Mo1 O5 P1 in Pnma | r²SCAN+U and HSE06 | static dielectric constant: 8
ordered W0.5Mo0.5TeSe in P3m1 | r²SCAN+rVV10 shifted to the HSE06 gap | refractive index at long wavelengths: 3.78 | electronic permittivity: 14.3 | refractive index at 589 nm: 4.52 | birefringence at long wavelengths: 0.787 | birefringence at 589 nm: 1.119 | onset of direct absorption at 1 per μm: 1.49 eV
Bi1 K1 P2 S7 in P2_1/c | r²SCAN+rVV10 | bulk modulus: 25 GPa
lanthanum cobalt gallium germanide La3CoGa3Ge2 in P-62m | r²SCAN | computed band gap: 0.0 eV
strontium calcium bismuth nitride SrCa2BiN in P4/mmm, at 300 K | r²SCAN+rVV10 | lattice thermal conductivity (a): 4.7 W/(m K) | lattice thermal conductivity (b): 4.7 W/(m K) | lattice thermal conductivity (c): 3.6 W/(m K)
As3 Ga1 In3 N1 in Amm2 | r²SCAN (remark: without LO-TO splitting) | highest zone-center phonon frequency: 446 cm-1
double perovskite Sr2NdBiO6 | HSE06 (remark: 4f levels left out) | computed least direct gap: 3.87 eV
Ag5 Br2 S4 V1 in Amm2 | r²SCAN shifted to the HSE06 gap | computed onset above band gap: 0.01 eV | onset of direct absorption at 10 per μm: 1.94 eV | direct absorption at 589 nm: 24 per μm | efficiency of an ideal solar cell 0.5 μm thick by direct absorption: 32.9 %
monoclinic hafnium(IV) oxide in P2_1/c, S(O)-Zr(Hf) pair | PBE0 | transition level above valence band (+4/+2): 1.80 eV | transition level above valence band (+2/0): 2.41 eV | transition level above valence band (0/-1): 5.70 eV
As5 Ga1 Ge1 Si1 Zn2(101) in C222_1 | r²SCAN+rVV10 | surface energy: 0.9 J/m2
barium actinium manganese oxide Ba2Ac2Mn4O11 in Cmmm | r²SCAN+U | field gradient Vzz (Ba): 6.08 ×10²¹ V/m² | field gradient's asymmetry (Ba): 0.66 | quadrupole coupling size (Ba): 34.7 MHz | highest NQR line (Ba): 18.6 MHz | field gradient Vzz (Ac): -11.0 ×10²¹ V/m² | field gradient's asymmetry (Ac): 0.46
MgZnO2 in R3m, at 2 GPa | vdW-DF | volume: 13 Å³/atom